Simulation summary

r²SCAN+U predicts that Ca2FeGaO5 (Pnma) (at 600 K) has a κ_lat of 2.2 W/(m·K), an isotopically pure lattice thermal conductivity of 2.2 W/(m·K), a phonon thermal conductivity for a grain size of 100 nm of 2.0 W/(m·K), a thermal diffusivity due to phonons of 0.69 mm²/s, a CV/V of 3.15 MJ/(m³ K) and a heat-capacity-weighted mean anharmonic linewidth relative to frequency (%) of 7.7. r2SCAN meta-GGA gives Y4Zr3O12 (P-1) (at 300 K) a lattice contribution to the thermal conductivity parallel to a of 6.4 W/(m·K), a lattice contribution to the b-axis thermal conductivity of 7.2 W/(m·K) and a lattice thermal conductivity along the c axis of 5.4 W/(m·K). r²SCAN+rVV10 predicts that ScPSe2S2 (No. 2) (evaluated at temperature T = 300 K) has a lattice contribution to the thermal conductivity parallel to a of 3.2 W/(m·K), a lattice contribution to the b-axis thermal conductivity of 2.2 W/(m·K) and a lattice thermal conductivity along the c axis of 0.81 W/(m·K). r²SCAN+U predicts that the cesium chromium vanadium oxide CsCrV2O7 (No. 13) (evaluated at temperature T = 600 K) has a κ_lat of 2.0 W/(m·K), an isotopically pure lattice thermal conductivity of 2.0 W/(m·K), a phonon thermal conductivity for a grain size of 100 nm of 1.8 W/(m·K), a thermal diffusivity due to phonons of 0.72 mm²/s, a CV/V of 2.83 MJ/(m³ K) and a heat-capacity-weighted mean anharmonic linewidth relative to frequency (%) of 3.5. r²SCAN+U gives the gallium vanadium oxide Ga2V2O7 (No. 15) (evaluated at temperature T = 600 K) a κ_lat of 2.1 W/(m·K), an isotopically pure lattice thermal conductivity of 2.1 W/(m·K), a phonon thermal conductivity for a grain size of 100 nm of 2.0 W/(m·K), a thermal diffusivity due to phonons of 0.67 mm²/s, a CV/V of 3.18 MJ/(m³ K) and a heat-capacity-weighted mean anharmonic linewidth relative to frequency (%) of 8.0. r²SCAN+rVV10 gives Au2SeS (Cm) (at 300 K) a lattice contribution to the thermal conductivity parallel to a of 2.5 W/(m·K), a lattice contribution to the b-axis thermal conductivity of 18 W/(m·K) and a lattice thermal conductivity along the c axis of 7.8 W/(m·K). r²SCAN+U predicts that the barium cobalt vanadium oxide BaCoV2O8 (No. 147) (evaluated at temperature T = 300 K) has a κ_lat of 2.7 W/(m·K), an isotopically pure lattice thermal conductivity of 2.7 W/(m·K), a phonon thermal conductivity for a grain size of 100 nm of 2.2 W/(m·K), a thermal diffusivity due to phonons of 1.2 mm²/s, a CV/V of 2.24 MJ/(m³ K) and a heat-capacity-weighted mean anharmonic linewidth relative to frequency (%) of 2.5. r²SCAN+U predicts that SrBiFeTiO6 (No. 146) (evaluated at temperature T = 300 K) has a lattice contribution to the thermal conductivity parallel to a of 2.8 W/(m·K), a lattice contribution to the b-axis thermal conductivity of 2.8 W/(m·K) and a lattice thermal conductivity along the c axis of 2.9 W/(m·K). r²SCAN+U gives NiFe2(PO4)2 (No. 14) (evaluated at temperature T = 600 K) a κ_lat of 3.2 W/(m·K), an isotopically pure lattice thermal conductivity of 3.2 W/(m·K), a phonon thermal conductivity for a grain size of 100 nm of 2.7 W/(m·K), a thermal diffusivity due to phonons of 0.99 mm²/s, a CV/V of 3.19 MJ/(m³ K) and a heat-capacity-weighted mean anharmonic linewidth relative to frequency (%) of 3.9. r2SCAN meta-GGA gives the calcium zinc phosphide Ca2Zn2P3 (No. 12) (evaluated at temperature T = 600 K) a lattice contribution to the thermal conductivity parallel to a of 1.2 W/(m·K), a lattice contribution to the b-axis thermal conductivity of 2.2 W/(m·K) and a lattice thermal conductivity along the c axis of 1.5 W/(m·K). r2SCAN meta-GGA gives Ag2CuPtO4 (P2/m) (at 300 K) a κ_lat of 4.2 W/(m·K), an isotopically pure lattice thermal conductivity of 4.3 W/(m·K), a phonon thermal conductivity for a grain size of 100 nm of 3.8 W/(m·K), a thermal diffusivity due to phonons of 1.7 mm²/s, a CV/V of 2.51 MJ/(m³ K) and a heat-capacity-weighted mean anharmonic linewidth relative to frequency (%) of 5.3. r2SCAN meta-GGA predicts that LaTiSbO6 (P312) (at 600 K) has a lattice contribution to the thermal conductivity parallel to a of 2.9 W/(m·K), a lattice contribution to the b-axis thermal conductivity of 2.9 W/(m·K) and a lattice thermal conductivity along the c axis of 2.3 W/(m·K). r²SCAN+rVV10 predicts that the barium strontium telluride Ba2SrTe3 (No. 164) (evaluated at temperature T = 300 K) has a lattice contribution to the thermal conductivity parallel to a of 6.3 W/(m·K), a lattice contribution to the b-axis thermal conductivity of 6.3 W/(m·K) and a lattice thermal conductivity along the c axis of 6.6 W/(m·K). r²SCAN+rVV10 predicts that Rb4ZnSb2 (R-3m) (at 300 K) has a κ_lat of 0.78 W/(m·K), an isotopically pure lattice thermal conductivity of 0.78 W/(m·K), a phonon thermal conductivity for a grain size of 100 nm of 0.62 W/(m·K), a thermal diffusivity due to phonons of 0.88 mm²/s, a CV/V of 0.88 MJ/(m³ K) and a heat-capacity-weighted mean anharmonic linewidth relative to frequency (%) of 4.2. r2SCAN meta-GGA gives potassium strontium vanadate (No. 19) (evaluated at temperature T = 600 K) a κ_lat of 1.0 W/(m·K), an isotopically pure lattice thermal conductivity of 1.0 W/(m·K), a phonon thermal conductivity for a grain size of 100 nm of 0.98 W/(m·K), a thermal diffusivity due to phonons of 0.41 mm²/s and a CV/V of 2.49 MJ/(m³ K). r2SCAN meta-GGA gives the silver chromium rhodium sulfide Ag2Cr2RhS6 (No. 12) (evaluated at temperature T = 300 K) (remark: metallic, and in good metals electrons carry most of the heat; the lattice part leaves out scattering by electrons, so may be too high) a κ_lat of 4.1 W/(m·K), an isotopically pure lattice thermal conductivity of 4.2 W/(m·K), a phonon thermal conductivity for a grain size of 100 nm of 2.8 W/(m·K), a thermal diffusivity due to phonons of 2.2 mm²/s, a CV/V of 1.84 MJ/(m³ K) and a heat-capacity-weighted mean anharmonic linewidth relative to frequency (%) of 4.4. r²SCAN+rVV10 predicts that the cesium thallium yttrium sulfide CsTlY2S4 (No. 187) (evaluated at temperature T = 600 K) has a lattice contribution to the thermal conductivity parallel to a of 1.6 W/(m·K), a lattice contribution to the b-axis thermal conductivity of 1.6 W/(m·K) and a lattice thermal conductivity along the c axis of 0.70 W/(m·K). r2SCAN meta-GGA predicts that CaAlAsO (No. 186) (evaluated at temperature T = 600 K) has a κ_lat of 4.4 W/(m·K), an isotopically pure lattice thermal conductivity of 4.4 W/(m·K), a phonon thermal conductivity for a grain size of 100 nm of 3.4 W/(m·K), a thermal diffusivity due to phonons of 2.1 mm²/s, a CV/V of 2.13 MJ/(m³ K) and a heat-capacity-weighted mean anharmonic linewidth relative to frequency (%) of 3.1. r2SCAN meta-GGA gives NaBa4Sb3O12 (Im-3m) (at 300 K) a κ_lat of 3.5 W/(m·K), an isotopically pure lattice thermal conductivity of 3.5 W/(m·K), a phonon thermal conductivity for a grain size of 100 nm of 2.6 W/(m·K), a thermal diffusivity due to phonons of 1.5 mm²/s, a CV/V of 2.37 MJ/(m³ K) and a heat-capacity-weighted mean anharmonic linewidth relative to frequency (%) of 2.5. r2SCAN meta-GGA predicts that monoclinic scandium oxyfluoride (evaluated at temperature T = 600 K) has a κ_lat of 4.3 W/(m·K), an isotopically pure lattice thermal conductivity of 4.3 W/(m·K), a phonon thermal conductivity for a grain size of 100 nm of 3.9 W/(m·K), a thermal diffusivity due to phonons of 1.3 mm²/s, a CV/V of 3.39 MJ/(m³ K) and a heat-capacity-weighted mean anharmonic linewidth relative to frequency (%) of 4.3. r2SCAN meta-GGA predicts that the calcium lead hydride Ca3PbH2 (No. 63) (evaluated at temperature T = 600 K) has a κ_lat of 1.1 W/(m·K), an isotopically pure lattice thermal conductivity of 1.2 W/(m·K), a phonon thermal conductivity for a grain size of 100 nm of 0.94 W/(m·K), a thermal diffusivity due to phonons of 0.70 mm²/s, a CV/V of 1.63 MJ/(m³ K) and a heat-capacity-weighted mean anharmonic linewidth relative to frequency (%) of 6.0. r2SCAN meta-GGA gives lithium metaborate (No. 122) (evaluated at temperature T = 600 K) a lattice contribution to the thermal conductivity parallel to a of 15 W/(m·K), a lattice contribution to the b-axis thermal conductivity of 15 W/(m·K) and a lattice thermal conductivity along the c axis of 16 W/(m·K). r2SCAN meta-GGA predicts that Li2PdP2O7 (Imma) (at 600 K) has a κ_lat of 2.4 W/(m·K), an isotopically pure lattice thermal conductivity of 2.4 W/(m·K), a phonon thermal conductivity for a grain size of 100 nm of 2.1 W/(m·K), a thermal diffusivity due to phonons of 0.83 mm²/s, a CV/V of 2.88 MJ/(m³ K) and a heat-capacity-weighted mean anharmonic linewidth relative to frequency (%) of 4.1. r2SCAN meta-GGA predicts that the thallium neodymium molybdenum oxide TlNdMo2O8 (No. 126) (evaluated at temperature T = 300 K) has a κ_lat of 1.2 W/(m·K), an isotopically pure lattice thermal conductivity of 1.2 W/(m·K), a phonon thermal conductivity for a grain size of 100 nm of 1.1 W/(m·K), a thermal diffusivity due to phonons of 0.57 mm²/s and a CV/V of 2.02 MJ/(m³ K).